| Compound | Symmetry | Method | Volume-normalized absorption cross section of a small nanosphere in water (400–700 nm) [μm²/μm³] | Volume-normalized absorption cross section of a small nanosphere in water (700–1350 nm) [μm²/μm³] |
|---|---|---|---|---|
| TaAuAl2 | P4/mmm | r2SCAN meta-GGA | 13 | 7.4 |
| InCrZr₂ | P4/mmm, no. 123 | r2SCAN meta-GGA | 9.9 | 3.6 |
| RhNiHf₄ | I422, no. 97 | r2SCAN meta-GGA | 16 | 4.0 |
| In₃Au₂MgCa₂ | Cm, no. 8 | r2SCAN meta-GGA | 14 | 5.6 |